First-principles data

## alpha-Al2O3, H_i-V_O complex
r²SCAN results
pairing energy ((V_O-H_i)••• from V_O•• + H_i•, > 0 is attractive): -0.15 eV
pairing energy ((V_O-H_i)′ from V_O× + H_i′, > 0 is attractive): 0.48 eV
pairing energy ((V_O-H_i)′′′ from V_O′′ + H_i′, > 0 is attractive): 0.64 eV

## CrNbMoO6 (C2/c, monoclinic)
r2SCAN+U results
Pugh ratio (K/G): 2.43
longitudinal elastic wave velocity (vl): 7.82 km/s
S-wave velocity VS: 4.03 km/s
average sound velocity: 4.51 km/s
Debye temperature: 605 K
lower limit of lattice thermal conductivity: 1.8 W/mK

## Ba4HfO6 (R-3c, rhombohedral), V_O×, O-rich
r²SCAN results
defect formation enthalpy ΔHf: 6.50 eV

## stannite-type Cu2HgSnTe4, Cl_Te, 1 in 16
HSE results
calculated energy gap between occupied and unoccupied states: 0.000 eV

## NaLiGeTeO6 (R3), +2% biaxial strain in the (0001) plane
r²SCAN results
remark: doubtful
hole eff. mass (directional harmonic avg.): 4.435 m₀

## C5H9N2O8Sm (C2221, orthorhombic)
r2SCAN+rVV10 results
me*[001]: 3.2 m₀
electron effective mass along the a axis: 7.2 m₀

## Sr6Si2ON (Fm-3m, cubic)
r2SCAN+rVV10 results
average Bader volume of Sr: 20.2 Å^3
average Bader volume of Si: 51.4 Å^3
average Bader volume of O: 16.4 Å^3
average Bader volume of N: 19.0 Å^3

## GdIr2B2 (Fddd, orthorhombic)
r²SCAN results
CIELAB lightness L*: 69
a* value: 0.00
CIELAB yellow-blue coordinate b*: -3
C* (CIELAB color): 3

## ScNi5 (F-43m, cubic)
r²SCAN results
maximum atomic magnetic moment μ_max: 0.87 Bohr magnetons
μ_0M_s: 0.36 T
abs(P(EF)): 79 %
energy advantage of parallel spin alignment over the best alternative arrangement: 17 meV per magnetic atom

## CsZn4(BO3)3 (P2/c, monoclinic)
r²SCAN results
√⟨u_a²⟩ of B at 298 K: 0.098 Å
square root of the b-axis mean-square displacement of B at 298 K: 0.085 Å
rms displacement of B along c at 298 K: 0.093 Å
√⟨u_a²⟩ of O at 298 K: 0.125 Å
square root of the b-axis mean-square displacement of O at 298 K: 0.100 Å
rms displacement of O along c at 298 K: 0.113 Å

## KErO2 (R-3m), N on O's site, in the growth that favours it most
r2SCAN with HSE06 band edges results
defect formation energy of the +2 charge state for EF at the valence band edge: 0.06 eV
defect formation energy of the +1 charge state for EF at the valence band edge: 0.74 eV
defect formation energy of the 0 charge state for EF at the valence band edge: 2.10 eV
defect formation energy of the -1 charge state for EF at the valence band edge: 4.57 eV

## Cs2CdZn2O4 (C2/m)
r2SCAN + SOC results
valence-band spin splitting: 0.00 meV
valence-band spin-splitting strength αv: 0.00 eV Å
spin-splitting energy ΔE (CB): 0.00 meV
spin-splitting strength α in the conduction band: 0.00 eV Å

## CuSc2GaO5 (P-6m2, hexagonal)
r²SCAN results
heat of formation: -2.79 eV atom⁻¹

## (010) LaPtSi2 surface (Cmcm, orthorhombic), terminated by half a plane of La over Si
r²SCAN results
WF: 2.40 eV

## Sc2In3 (Fdd2, orthorhombic)
r²SCAN results
Vzz at the Sc nucleus: -0.67 ×10²¹ V/m²
Sc-site field-gradient asymmetry parameter: 0.20
absolute value of eQV_zz/h at the scandium nucleus: 3.59 MHz
max. NQR freq. (Sc): 0.766 MHz

## HfMnSb2 (P-3m1, trigonal)
r²SCAN results
free-carrier plasma energy without interband screening: 4.41 eV
minimum unscreened plasma energy over polarizations: 4.29 eV
lowest plasmon energy: 16.84 eV
solar absorptance αs (opaque): 50 %
daylight transmittance of a 10 nm film: 30 %
energy width ΔE of the hyperbolic window: 0.00 eV

## alpha-Bi2Se3, at 300 K
r2SCAN+rVV10 results
median speed of heat-carrying phonons along the highest-κ direction: 1.2 km/s
median phonon scattering time for heat-carrying modes in the direction of best heat conduction: 20 ps

## Ba2Fe2OSe2F2 (I4/mmm), at 300 K
r²SCAN results
median mean free path of heat-carrying phonons: 11 nm
median group speed of heat-conducting phonon modes: 2.0 km/s
median relaxation time of heat-carrying phonons: 6.0 ps

## BaNi2SiO6 (Cm, monoclinic)
r2SCAN+U results
remark: the magnetic order is undecided
maximum atomic magnetic moment μ_max: 1.68 Bohr magnetons
μ_0M_s: 0.09 T

## BaInIrO6 (P312, trigonal)
r²SCAN results
volumetric mass density: 6.22 g cm⁻³

## Sr3WP4 (R3m, rhombohedral)
r²SCAN results
mean atomic volume: 27.3 Å^3/atom

## YNi4Ga8 (I4/mmm, tetragonal)
r²SCAN results
g(EF): 0.32 per eV per atom

## EuCu9Sn4 (I4/mcm, tetragonal)
r²SCAN results
total magnetic moment per atom: 0.50 μB/atom

## BiCrSe3 (P21/m, monoclinic)
r2SCAN+rVV10 results
total magnetic moment per atom: 0.60 μB/atom

## NiP (Cmcm, orthorhombic)
r²SCAN results
volumetric mass density: 6.148 g cm⁻³
mean distance to the closest neighbouring atom: 2.267 Å
lattice parameter along the a axis: 3.235 Å
lattice parameter b: 9.554 Å
lattice constant c: 3.135 Å
average of the 2 shortest interatomic distances from the P site: 2.284 Å

## TiMnCoPt (F-43m)
r²SCAN results
average Bader volume of Ti: 9.3 Å^3
average Bader volume of Mn: 11.0 Å^3
average Bader volume of Co: 14.0 Å^3
average Bader volume of Pt: 22.4 Å^3

## RaLa3Ni2O8 (Amm2)
HSE results
calculated band-gap energy: 1.36 eV

## B20-type MnGe
HSE results
remark: doubtful
lowest zone-center optical phonon frequency (negative if imaginary): 45.73 cm-1

## MgB7 (Imma), (110) surface, ending in half a plane of B over B, from the bulk band edges
HSE results
conduction band minimum below the vacuum level: 3.28 eV

## YAg (P63/mmc, hexagonal)
r²SCAN results
lowest zone-center optical phonon frequency (negative if imaginary): 91.15 cm-1

## Ba2Sr2As2O (I4/mmm, tetragonal)
r2SCAN + SOC results
remark: The undoped crystal's own electrons and holes change the coefficient by 10 μV/K or more up to 10¹⁸ per cm³ at 900 K, and the second set's often at heavier doping and lower temperature too. Those values hang on the gap, and on giving electrons and holes the same relaxation time. r2SCAN usually makes a gap too narrow. HSE06 gives these bands a gap of 1.07 eV
thermoelectric power of the undoped crystal at 600 K: -155 μV K⁻¹
thermoelectric power of the undoped crystal at 900 K: -177 μV K⁻¹

## β-Ge3N4 (P63/m), interstitial Ge, in equilibrium with the phases into which the crystal would decompose
r2SCAN with HSE06 band edges results
remark: further charges may be stable
defect formation energy of the +4 charge state for EF at the valence band edge: 0.03 eV
defect formation energy of the +3 charge state for EF at the valence band edge: -0.50 eV
defect formation energy of the +2 charge state for EF at the valence band edge: -0.71 eV
defect formation energy of the +1 charge state for EF at the valence band edge: 1.56 eV
defect formation energy of the 0 charge state for EF at the valence band edge: 5.17 eV